DFT results

Within r2SCAN with HSE06 band edges, the point defect Fe_Be in BeSiP₂ in I-42d, #122 is found to have a zero phonon line (electron capture at charge +1) of 1.41 eV, a relaxation energy (electron capture at charge +1) of 0.11 eV, an emission peak if radiative (electron capture at charge +1) of 1.31 eV and an emission width at 300 K (electron capture at charge +1) of 0.18 eV. The point defect Li_Sr in BaSr₄Au₂O₈ in I4/mmm, #139 was studied in r2SCAN with HSE06 band edges (remark: further charges may be stable), where its zero phonon line (electron capture at charge 0) equals 2.38 eV, its relaxation energy (electron capture at charge 0) equals 0.70 eV, its mean phonon energy (electron capture at charge 0) equals 57 meV, its lower bound on the Huang Rhys factor (electron capture at charge 0) equals 12.3, its classical barrier to nonradiative capture (electron capture at charge 0) equals 1.02 eV and its emission peak if radiative (electron capture at charge 0) equals 1.69 eV. The point defect Cd_N in CdCN₂ in R-3m, #166 was studied in r2SCAN with HSE06 band edges (remark: further charges may be stable), where its zero phonon line (hole capture at charge 0) equals 2.00 eV, its relaxation energy (hole capture at charge 0) equals 0.65 eV, its emission peak if radiative (hole capture at charge 0) equals 1.35 eV and its emission width at 300 K (hole capture at charge 0) equals 0.49 eV. Within r2SCAN with HSE06 band edges, the point defect Ge_Hf in HfGe₂O₆ in C2/c, #15 is found to have a zero phonon line (hole capture at charge -2) of 4.80 eV, a relaxation energy (hole capture at charge -2) of 1.29 eV, a mean phonon energy (hole capture at charge -2) of 59 meV, a lower bound on the Huang Rhys factor (hole capture at charge -2) of 22.0, a classical barrier to nonradiative capture (hole capture at charge -2) of 2.38 eV and an emission peak if radiative (hole capture at charge -2) of 3.51 eV. Within r2SCAN with HSE06 band edges, the point defect V_S in La₃ZnAlS₇ in P6₃, #173 (Wyckoff 6c, x = 0.1, y = 0.58, z = 0.27) (remark: further charges may be stable) is found to have a zero phonon line (hole capture at charge 0) of 2.03 eV, a relaxation energy (hole capture at charge 0) of 0.80 eV, a mean phonon energy (hole capture at charge 0) of 33 meV, a lower bound on the Huang Rhys factor (hole capture at charge 0) of 24.1, a classical barrier to nonradiative capture (hole capture at charge 0) of 0.47 eV and an emission peak if radiative (hole capture at charge 0) of 1.23 eV. The point defect Ta_C in Si₂(CN₂)N₂ in Aea2, #41 was studied in HSE06 hybrid DFT, where its zero phonon line (hole capture at charge 0) equals 3.23 eV, its relaxation energy (hole capture at charge 0) equals 1.92 eV, its mean phonon energy (hole capture at charge 0) equals 90 meV, its lower bound on the Huang Rhys factor (hole capture at charge 0) equals 21.3, its classical barrier to nonradiative capture (hole capture at charge 0) equals 0.23 eV and its emission peak if radiative (hole capture at charge 0) equals 1.31 eV. Within r2SCAN with HSE06 band edges, Ho on Sr's site in SrMg3TiN4 in I41/a (remark: further charges may be stable) is found to have a zero phonon line (hole capture at charge 0) of 3.01 eV, a relaxation energy (hole capture at charge 0) of 0.45 eV, a mean phonon energy (hole capture at charge 0) of 49 meV, a lower bound on the Huang Rhys factor (hole capture at charge 0) of 9.3, a classical barrier to nonradiative capture (hole capture at charge 0) of 3.61 eV and an emission peak if radiative (hole capture at charge 0) of 2.56 eV.